Calculated properties

With TASK, we obtain for YGaAl3N5 [Imm2] (+1% biaxial strain in the (100) plane) a calculated band gap Eg of 3.24 eV.
Calculations on electrons in SrCa3Te4 [Cmmm] with r²SCAN with spin–orbit coupling yield a 300 K Seebeck coefficient when doped to 1e+18 carriers per cubic centimeter of -487 uV/K, a 300 K Seebeck coefficient when doped to 1e+19 carriers per cubic centimeter of -291 uV/K, a 300 K Seebeck coefficient when doped to 1e+20 carriers per cubic centimeter of -118 uV/K and a 300 K Seebeck coefficient when doped to 1e+21 carriers per cubic centimeter of -30 uV/K.
Calculations on AgZnGaS3 [Cm] with PET-OMAD-S (machine-learned potential) yield a formation energy per atom of -0.61 eV atom⁻¹.
With r²SCAN, we obtain for TiTaC [P3m1] a mass density of 9.93 g/cm³.
With r²SCAN, we obtain for YZr2N3 [I4/mmm] a visible light transmission (VLT) through a 10 nm film of 83 %, a width of the energy range where the principal components of Re ε differ in sign of 0.00 eV and a mean imaginary dielectric constant ε₂ due to interband transitions at wavelengths of 800 to 2500 nm of 12.
Calculations on Zr substituting for La (ZrLa) in beta-La2WO6 [P2_12_12_1] (site 4a at 0.07 0.08 0.92) with r²SCAN with HSE06 band edges (remark: further charges may be stable) yield a free-to-bound emission linewidth at room temperature (electron capture in charge state +2) of 0.72 eV.
Calculations on Ca2LaTaO6 [C2/m] (+1.12% shear strain between [100] and [010]) with DD-r²SCANH+SOC yield a calculated band gap Eg of 5.95 eV.
With r²SCAN+rVV10, we obtain for orthorhombic perovskite BaTiO3(100) with a PtP2(100) overlayer a work of separation W_sep of 1.20 J/m², a shortest nearest-neighbor distance across the interface of 1.64 Å and an interface dipole of 1.23 eV.
With r²SCAN+rVV10, we obtain for (NOF2)(BF4) [P1] an elastic shear modulus of 12 GPa and an elastic modulus of 31 GPa.
With optB88-vdW, we obtain for RbY2InS4 [P-6m2] a cell volume per atom of 26.4 Å³/atom.
Calculations on RuPdZn2 [P4/mmm] with GGA-PBEsol (remark: without LO-TO splitting) yield a top zone-centre optical mode of 259 cm⁻¹.
Calculations on MgB2Se4 [I-4] with r²SCAN+rVV10 yield a B0 of 63 GPa.
With r²SCAN and r²SCAN+rVV10, we obtain for BaAu2SnS4 [C222_1] (remark: signs depend on the cell's orientation) a purely electronic Pockels coefficient r63 of -1.13 pm/V, a purely electronic Pockels coefficient r41 of -1.31 pm/V and a purely electronic Pockels coefficient r52 of -0.96 pm/V.
With r²SCAN, we obtain for Sc3Pd4Ag [R-3m] a B0 of 124 GPa.
With r²SCAN, we obtain for RuPt2 [Immm] a real part of the dielectric constant at a wavelength of 633 nm of -25 and an imaginary permittivity ε″ at 633 nm of 35.
With r²SCAN, we obtain for Ca2V2O7 (calcium pyrovanadate) [C2/m] an elastic shear modulus of 31.7 GPa, an elastic modulus of 84.0 GPa, a Poisson's ratio σ of 0.32, a mass density of 3.02 g/cm³, a hydrostatic bulk modulus of 76.9 GPa and a universal anisotropy index (5G_V/GR + KV/KR − 6) of 1.6.
With r²SCAN, we obtain for Y3Mg3PdPtCu [P-6] a cell volume per atom of 21.3 Å³/atom.
Calculations on ordered In0.8Al0.2P0.6Sb0.4 [Imm2] with r²SCAN yield a formation energy per atom of -0.31 eV atom⁻¹.
Calculations on omega-Nb [P6/mmm] with HSE yield a calculated band gap Eg of 0.00 eV. Experimentally, Nb (Im-3m) has a band gap of 0 eV (a metal, no gap).
Calculations on Hf6RhSe2 [P-62m] with r²SCAN yield a worst-axis resistivity scaling figure of merit ρ0 × λ of 72.5 ×10⁻¹⁶ Ω m².
Calculations on Y4Te3Se4 [C2/m] with r²SCAN yield a non-SOC r2SCAN band gap of 1.61 eV.
With r²SCAN with HSE06 band edges, we obtain for Li substituting for Sr (LiSr) in Ba2SrSeO6 [Fm-3m] (in the growth that favours it most) a ΔHf (EF = E_VBM + Eg/2) of -0.25 eV.
With r²SCAN+rVV10, we obtain for Cs2TiPo3 [Cmcm] a calculated spin-orbit-corrected direct band-gap energy of 0.26 eV.
With r²SCAN+U, we obtain for SrMnO3 (strontium manganite) [P6_3mc] an average Bader charge of Sr of 1.67 e, an average Bader charge of Mn of 1.91 e and an average Bader charge of O of -1.19 e.
Calculations on amorphous Co83Zr17 with r²SCAN (remark: a learned potential made the glass) yield a ρ of 8.392 g/cm³ and an energy of formation of -0.019 eV atom⁻¹.
With r²SCAN, we obtain for In12Ga4Rh2O15 [Pmn2_1] an average Bader charge of In of 1.19 e, an average Bader charge of Ga of 1.91 e, an average Bader charge of Rh of -1.05 e and an average Bader charge of O of -1.32 e.
Calculations on ZrMo2SiC4 [P3m1] with GGA-PBEsol yield a density of states within about 0.2 eV of the Fermi energy of 0.336 states/eV per atom.
With r²SCAN, we obtain for Pd8AuSi2 [Immm] a ħω_p of 4.41 eV, a root-mean-square Fermi velocity of 5.45 ×10⁵ m/s, a product of resistivity and mean free path of 14.9 ×10⁻¹⁶ Ω m², a minimum plasma energy ħω_p of 3.98 eV, an ωp,max of 4.76 eV and a resistivity × MFP along the best axis of 13.9 ×10⁻¹⁶ Ω m².
With PET-OMAD-S (machine-learned potential), we obtain for ordered Mg0.2Hg0.8S0.8Se0.2 [R3m] a polycrystalline shear modulus in the Voigt-Reuss-Hill approximation of 12.97 GPa, a Young's modulus E in the Hill approximation of 36.09 GPa, an elastic modulus C11 of 75.49 GPa, an elastic modulus C12 of 51.51 GPa, an elastic modulus C13 of 40.97 GPa and an elastic modulus C33 of 81.86 GPa.
With r²SCAN, we obtain for ZrMnNi4 [F-43m] a B0 of 182 GPa.
With r²SCAN, for its lowest face, we obtain for LaYCu3 [Cmcm] a surface energy of 0.62 J/m² and a work function of 2.59 eV.
Calculations on Y3AgAu2In3 [P-62m] with r²SCAN yield an EFG tensor eigenvalue Vzz for Y of -3.95 ×10²¹ V/m², an EFG asymmetry parameter η at the Y site of 0.83, an EFG tensor eigenvalue Vzz for Ag of 4.97 ×10²¹ V/m², an EFG asymmetry parameter η at the Ag site of 0.00, an EFG tensor eigenvalue Vzz for In of -5.78 ×10²¹ V/m² and an EFG asymmetry parameter η at the In site of 0.05.